Formula & Space group & Functional & Remark & Result \\
\hline
Cs18Cu7O8Te5 & No. 1 & r2SCAN & the magnetic order is undecided & total spin moment 1.00 μB per formula unit \\
Bi16Ni7VO48 & No. 12 & r²SCAN+U & the magnetic order is undecided & total magnetic moment per formula unit 2.95 μB \\
Fe9C2 & No. 150 & r2SCAN & - & magnetic moment 22.75 μB/formula unit \\
CsCeO2 & No. 123 & LDA & - & net moment 0.24 μB per formula unit \\
SrHgSn & No. 194 & r²SCAN+rVV10 & - & net magnetic moment 0.00 μB per formula unit \\
Pt3Sn2Se6 & No. 160 & HSE06 & - & magnetic moment per formula unit 0.00 μB \\
AuScO2 & No. 166 & r2SCAN & - & net moment per formula unit 0.00 μB \\
W3CrFe8 & P3m1 & PBE & doubtful; another spin order may be lower & total magnetic moment 4.60 μB per formula unit \\
LuTiB2O6 & R-3 & PBEsol & another spin order may be lower & total magnetic moment 1.0 μB per formula unit \\
Hf3SnO2(AsO4)4 & No. 8 & r2SCAN & - & net magnetic moment 0.00 μB per formula unit \\
Li2Zn3P2H2 & No. 4 & r2SCAN & - & magnetic moment 0.00 μB per formula unit \\
LiInSe2 & Pna21 & r2SCAN & - & total magnetic moment 0.00 μB/formula unit \\
CsScP2S7 & No. 5 & HSEsol & - & total magnetic moment per formula unit 0.00 μB \\
Ba2GeTe4 & No. 11 & r²SCAN+rVV10 & - & net magnetic moment per formula unit 0.00 μB \\
AlRuO4 & C2/m & r2SCAN & - & net moment per formula unit 0.00 μB \\
Ca3Ru(CN)4 & No. 2 & r²SCAN+rVV10 & - & net moment 0.00 μB per formula unit \\